Simulation summary

formula  space group  theory  result
RbNa2Te2  P21/m  r2SCAN+rVV10  DOS(E_F) 0.053 per eV per atom
Cr3 Rb1 S5  C2/m, no. 12  DFT-r2SCAN  energy above hull (E_hull) 0.0 meV per atom; cohesive energy E_c 4.07 eV/atom; crystal density 3.78 g cm⁻³
L10 MnPt  -  DFT-r2SCAN  E_f -0.76 eV/atom
In5 Ni1 Rh4  P4/mmm, no. 123  DFT (LDA)  N(E) within ~0.2 eV of E_F 0.466 states/eV per atom
O12 Pu3 Rb2 Zr1  Cm, no. 8  DFT-HSE06  calculated smallest direct gap 2.11 eV
La1 Mg2  P63/mmc, no. 194  DFT-r2SCAN  plasma frequency along the a axis 2.6 eV; c-axis plasma frequency 2.2 eV
ZrTe (11-20) on Te (10-10)  -  r2SCAN+rVV10  shortest interfacial contact distance 2.78 Å; interface dipole -1.05 eV
Ca1 Li4 N6 Si2 Sr2  Cm, no. 8  an estimate of Ce³⁺'s light (r2SCAN+U ΔSCF and a learned potential's force constants)  predicted Stokes shift ΔS of the Ce³⁺ activator 0.37 eV; estimated PL linewidth of each Ce(III) doublet component at T = 300 K 256 meV